Formula & Space group & Functional & Result \\
\hline
SrNaN & I4mm & hybrid DFT (HSE06) & volume of the conventional unit cell 104.6 Å³; number of atoms in the cell 6; volume per atom 17.43 Å³ \\
RbMnPuCl6 & P-31c & r²SCAN+U & volume of the conventional unit cell (18 atoms) 591.8 Å³ \\